Calculations on SrAu2Al4 intermetallic (Pnma) with r2SCAN yield an electrons per atom (filled shells, Au 5d) of 9.6, a band centre from the Fermi level (filled shells, Au 5d) of -5.95 eV, an electrons per atom (filled shells, Al 3p) of 2.4 and a band centre from the Fermi level (filled shells, Al 3p) of -3.63 eV.
Calculations on YRh intermetallic (Cmcm) with r2SCAN yield an electrons per atom (filled shells, Y 4d) of 1.9, a band centre from the Fermi level (filled shells, Y 4d) of -1.99 eV, an electrons per atom (filled shells, Rh 4d) of 8.5 and a band centre from the Fermi level (filled shells, Rh 4d) of -1.99 eV.
With r2SCAN+rVV10, we obtain for TlMnPuSe3 (thallium manganese plutonium selenide) (Cmcm) an electrons per atom (filled shells, Pu 5f) of 5.3, a band centre from the valence band top (filled shells, Pu 5f) of -0.73 eV, an electrons per atom (filled shells, Se 4p) of 4.6 and a band centre from the valence band top (filled shells, Se 4p) of -2.79 eV.
With r2SCAN, we obtain for ScMg3Pd3 intermetallic (R3m) an electrons per atom (filled shells, Sc 3d) of 1.8, a band centre from the Fermi level (filled shells, Sc 3d) of -2.59 eV, an electrons per atom (filled shells, Pd 4d) of 9.5 and a band centre from the Fermi level (filled shells, Pd 4d) of -3.62 eV.
With r2SCAN+rVV10, we obtain for Cs4ZrTe4 (cesium zirconium telluride) (P42/nmc) an electrons per atom (filled shells, Cs 5p) of 6.0, a band centre from the valence band top (filled shells, Cs 5p) of -8.23 eV, an electrons per atom (filled shells, Zr 4d) of 2.9, an electrons per atom (filled shells, Te 5s) of 1.8, a band centre from the valence band top (filled shells, Te 5s) of -9.53 eV and an electrons per atom (filled shells, Te 5p) of 4.9.
With r2SCAN, we obtain for Zr2CuSb3 (zirconium copper antimonide) (P-4m2) an electrons per atom (filled shells, Sb 5p) of 3.6 and a band centre from the Fermi level (filled shells, Sb 5p) of -2.76 eV.
With r2SCAN, we obtain for CeEuB8 (Cmmm) an electrons per atom (filled shells, Eu 4f) of 6.7, a band centre from the Fermi level (filled shells, Eu 4f) of -0.49 eV, an electrons per atom (filled shells, B 2p) of 2.3 and a band centre from the Fermi level (filled shells, B 2p) of -4.70 eV.
With r2SCAN, we obtain for Cd3(BO3)(PO4) (Pna21) an electrons per atom (filled shells, O 2p) of 5.1 and a band centre from the valence band top (filled shells, O 2p) of -2.86 eV.
Calculations on ScRh2Al intermetallic (Fm-3m) with r2SCAN yield an electrons per atom (filled shells, Sc 3d) of 1.8, a band centre from the Fermi level (filled shells, Sc 3d) of -3.06 eV, an electrons per atom (filled shells, Rh 4d) of 8.4, a band centre from the Fermi level (filled shells, Rh 4d) of -3.08 eV, an electrons per atom (filled shells, Al 3p) of 2.2 and a band centre from the Fermi level (filled shells, Al 3p) of -3.64 eV.
Calculations on NbVF6 (niobium vanadium fluoride) (Fm-3m) with r2SCAN+U yield an electrons per atom (filled shells, Nb 4d) of 2.5, a band centre from the valence band top (filled shells, Nb 4d) of -5.50 eV, an electrons per atom (filled shells, V 3d) of 3.3, a band centre from the valence band top (filled shells, V 3d) of -1.47 eV, an electrons per atom (filled shells, F 2p) of 5.6 and a band centre from the valence band top (filled shells, F 2p) of -7.04 eV.
With r2SCAN, we obtain for MgInVS4 (magnesium indium vanadium sulfide) (Imma) an electrons per atom (filled shells, In 5s) of 0.9, a band centre from the valence band top (filled shells, In 5s) of -6.51 eV, an electrons per atom (filled shells, In 5p) of 1.6, an electrons per atom (filled shells, V 3d) of 3.5, a band centre from the valence band top (filled shells, V 3d) of -1.68 eV and an electrons per atom (filled shells, S 3p) of 4.9.
With r2SCAN, we obtain for Zr6AgTe2 (P-62m) an electrons per atom (filled shells, Te 5p) of 4.2 and a band centre from the Fermi level (filled shells, Te 5p) of -5.13 eV.
With r2SCAN, we obtain for Hf5Ti2In5 intermetallic (C2/m) an electrons per atom (filled shells, In 5p) of 2.3 and a band centre from the Fermi level (filled shells, In 5p) of -3.16 eV.
Calculations on Ti3MoRh intermetallic (Cmcm) with r2SCAN yield an electrons per atom (filled shells, Ti 3d) of 2.8, a band centre from the Fermi level (filled shells, Ti 3d) of -1.67 eV, an electrons per atom (filled shells, Mo 4d) of 5.6, a band centre from the Fermi level (filled shells, Mo 4d) of -1.67 eV, an electrons per atom (filled shells, Rh 4d) of 8.2 and a band centre from the Fermi level (filled shells, Rh 4d) of -3.29 eV.
With r2SCAN+U, we obtain for Cs2Ac2PuO6 (cesium actinium plutonium oxide) (C2/m) an electrons per atom (filled shells, Pu 6d) of 1.4, a band centre from the valence band top (filled shells, Pu 6d) of -2.80 eV, an electrons per atom (filled shells, Pu 5f) of 4.8, a band centre from the valence band top (filled shells, Pu 5f) of -1.14 eV, an electrons per atom (filled shells, O 2p) of 4.8 and a band centre from the valence band top (filled shells, O 2p) of -2.14 eV.
Calculations on BiSAt (P21/m) with r2SCAN+rVV10 yield an electrons per atom (filled shells, Bi 6s) of 2.0, a band centre from the valence band top (filled shells, Bi 6s) of -9.92 eV, an electrons per atom (filled shells, Bi 6p) of 2.3, an electrons per atom (filled shells, S 3p) of 4.6, a band centre from the valence band top (filled shells, S 3p) of -2.04 eV and an electrons per atom (filled shells, At 6p) of 5.2.
Calculations on PtIn5 intermetallic (I4/mcm) with r2SCAN yield an electrons per atom (filled shells, Pt 5d) of 9.0, a band centre from the Fermi level (filled shells, Pt 5d) of -3.81 eV, an electrons per atom (filled shells, In 5s) of 1.1, a band centre from the Fermi level (filled shells, In 5s) of -5.45 eV, an electrons per atom (filled shells, In 5p) of 1.9 and a band centre from the Fermi level (filled shells, In 5p) of -3.83 eV.
Calculations on CoPuO4 (cobalt plutonium oxide) (Cmmm) with r2SCAN+U yield an electrons per atom (filled shells, Co 3d) of 7.1, a band centre from the valence band top (filled shells, Co 3d) of -2.92 eV, an electrons per atom (filled shells, Pu 6d) of 1.5, a band centre from the valence band top (filled shells, Pu 6d) of -4.15 eV, an electrons per atom (filled shells, Pu 5f) of 4.7 and a band centre from the valence band top (filled shells, Pu 5f) of -2.14 eV.
With r2SCAN, we obtain for Pd8Al2B (C2/m) an electrons per atom (filled shells, Pd 4d) of 9.3, a band centre from the Fermi level (filled shells, Pd 4d) of -2.99 eV, an electrons per atom (filled shells, Al 3p) of 2.0, a band centre from the Fermi level (filled shells, Al 3p) of -3.82 eV, an electrons per atom (filled shells, B 2p) of 2.3 and a band centre from the Fermi level (filled shells, B 2p) of -4.38 eV.
With r2SCAN+rVV10, we obtain for Rb2Sc2ZrS6 (rubidium scandium zirconium sulfide) (C2/m) an electrons per atom (filled shells, Rb 4p) of 6.0, a band centre from the valence band top (filled shells, Rb 4p) of -10.48 eV, an electrons per atom (filled shells, Sc 3d) of 1.6, an electrons per atom (filled shells, Zr 4d) of 2.5, an electrons per atom (filled shells, S 3p) of 4.9 and a band centre from the valence band top (filled shells, S 3p) of -1.98 eV.
Calculations on Y2Ga9Sn intermetallic (P4/mmm) with r2SCAN yield an electrons per atom (filled shells, Sn 5s) of 1.5, a band centre from the Fermi level (filled shells, Sn 5s) of -6.37 eV, an electrons per atom (filled shells, Sn 5p) of 2.1 and a band centre from the Fermi level (filled shells, Sn 5p) of -4.31 eV.
With r2SCAN, we obtain for Ca3ScIn4 intermetallic (P4/mmm) an electrons per atom (filled shells, Sc 3d) of 1.8, a band centre from the Fermi level (filled shells, Sc 3d) of -1.60 eV, an electrons per atom (filled shells, In 5s) of 1.5, a band centre from the Fermi level (filled shells, In 5s) of -5.45 eV, an electrons per atom (filled shells, In 5p) of 2.7 and a band centre from the Fermi level (filled shells, In 5p) of -1.85 eV.
Calculations on CuIn3Ga3Ge2 (copper indium gallium germanide) (P-62m) with r2SCAN yield an electrons per atom (filled shells, Ge 4p) of 2.7 and a band centre from the Fermi level (filled shells, Ge 4p) of -3.42 eV.
Calculations on Sc4AuSnO (scandium gold tin oxide) (Cmcm) with r2SCAN yield an electrons per atom (filled shells, Sc 3d) of 1.8, a band centre from the Fermi level (filled shells, Sc 3d) of -2.03 eV, an electrons per atom (filled shells, Au 5d) of 9.5, a band centre from the Fermi level (filled shells, Au 5d) of -4.97 eV, an electrons per atom (filled shells, Sn 5s) of 1.4 and a band centre from the Fermi level (filled shells, Sn 5s) of -7.86 eV.
With r2SCAN+rVV10, we obtain for C16H15N3O2 (P-1) an electrons per atom (filled shells, N 2p) of 3.4 and a band centre from the valence band top (filled shells, N 2p) of -6.00 eV.
With r2SCAN+rVV10, we obtain for BaGa2SnS6 (barium gallium tin sulfide) (C2/c) an electrons per atom (filled shells, Ba 5p) of 6.0, a band centre from the valence band top (filled shells, Ba 5p) of -11.39 eV, an electrons per atom (filled shells, Ga 4s) of 0.9, a band centre from the valence band top (filled shells, Ga 4s) of -7.73 eV, an electrons per atom (filled shells, Ga 4p) of 1.7 and an electrons per atom (filled shells, Sn 5s) of 1.2.
With r2SCAN, we obtain for ScRh4Ge2 (Pnma) an electrons per atom (filled shells, Sc 3d) of 1.7, a band centre from the Fermi level (filled shells, Sc 3d) of -2.58 eV, an electrons per atom (filled shells, Rh 4d) of 8.4, a band centre from the Fermi level (filled shells, Rh 4d) of -2.76 eV, an electrons per atom (filled shells, Ge 4s) of 1.3 and a band centre from the Fermi level (filled shells, Ge 4s) of -9.89 eV.
With r2SCAN, we obtain for Sc3CSb (Cmmm) an electrons per atom (filled shells, Sb 5p) of 4.0 and a band centre from the Fermi level (filled shells, Sb 5p) of -3.57 eV.
Calculations on Rb3ScF6 (rubidium scandium fluoride) (Fm-3m) with r2SCAN yield an electrons per atom (filled shells, Rb 4p) of 6.0, a band centre from the valence band top (filled shells, Rb 4p) of -7.11 eV, an electrons per atom (filled shells, Sc 3d) of 1.1, a band centre from the valence band top (filled shells, Sc 3d) of -1.41 eV, an electrons per atom (filled shells, F 2p) of 5.7 and a band centre from the valence band top (filled shells, F 2p) of -0.75 eV.
Calculations on La5IrIn2 intermetallic (Pbam) with r2SCAN yield an electrons per atom (filled shells, La 5d) of 2.1, a band centre from the Fermi level (filled shells, La 5d) of -1.55 eV, an electrons per atom (filled shells, La 4f) of 0.1, a band centre from the Fermi level (filled shells, La 4f) of -1.47 eV, an electrons per atom (filled shells, Ir 5d) of 7.9 and a band centre from the Fermi level (filled shells, Ir 5d) of -2.86 eV.
Calculations on MgSnGeO5 (C2/c) with r2SCAN yield an electrons per atom (filled shells, Ge 4p) of 1.0, a band centre from the valence band top (filled shells, Ge 4p) of -4.28 eV, an electrons per atom (filled shells, O 2p) of 5.1 and a band centre from the valence band top (filled shells, O 2p) of -2.52 eV.
Calculations on La7Sn3N2 (lanthanum tin nitride) (Cmmm) with r2SCAN yield an electrons per atom (filled shells, Sn 5p) of 2.9, a band centre from the Fermi level (filled shells, Sn 5p) of -1.81 eV, an electrons per atom (filled shells, N 2p) of 3.9 and a band centre from the Fermi level (filled shells, N 2p) of -3.25 eV.